At the r2SCAN+U+rVV10 level, K4MnBr6 (space group R-3c) shows a S_vib(50 K) of 91 J/(mol K), a S_vib(100 K) of 224 J/(mol K), a S_vib(200 K) of 396 J/(mol K), a S_vib(298 K) of 502 J/(mol K), a S_vib(600 K) of 692 J/(mol K) and a S_vib(1000 K) of 832 J/(mol K).
At the r²SCAN level, Sc5Ru6Si (space group Immm) shows an energy above the convex hull of 19 meV atom⁻¹, an energy of cohesion of 5.82 eV per atom, a D(E_F) of 0.52 per eV per atom, a bare linear specific-heat coefficient γ_b of 14.8 mJ/(mol K²) and a mass density of 7.66 g/cc.
According to r²SCAN, Ta3Ge (space group P42/n) has an isochoric molar heat capacity at 50 K of 31.2 J/(mol K), an isochoric molar heat capacity at 100 K of 66.4 J/(mol K), an isochoric molar heat capacity at 200 K of 88.8 J/(mol K), an isochoric molar heat capacity at 298 K of 94.4 J/(mol K), an isochoric molar heat capacity at 600 K of 98.4 J/(mol K) and an isochoric molar heat capacity at 1000 K of 99.2 J/(mol K).
At the a learned potential, quasi-harmonic to first order, at constant pressure, without any electrons' part, on a structure that the potential relaxed and DFT didn't level, YZr26P27 (space group Fm-3m) shows a molar heat capacity C_p at 300 K using a machine-learning force field of 1210 J/(mol K).
According to PBEsol+DMFT, the (010) Pd3Te2 surface (space group Ibam) (10.9 Å film) has a γ_el of 8.110 mJ/(mol K²).
According to PBEsol+DMFT, Cu2As2SeS (space group Pc) has a γ_el of 4.950 mJ/(mol K²).
At the r²SCAN level, La3Ag4In4 (space group Immm) shows an energy above the convex hull of 74 meV atom⁻¹, an energy of cohesion of 3.41 eV per atom, a D(E_F) of 0.67 per eV per atom, a bare linear specific-heat coefficient γ_b of 17.3 mJ/(mol K²) and a mass density of 7.80 g/cc.
At the r²SCAN level, CaRh2Sn (space group Fm-3m) shows a S_vib(50 K) of 13.2 J/(mol K), a S_vib(100 K) of 47.6 J/(mol K), a S_vib(200 K) of 102.4 J/(mol K), a S_vib(298 K) of 139.2 J/(mol K), a S_vib(600 K) of 207.2 J/(mol K) and a S_vib(1000 K) of 257.6 J/(mol K).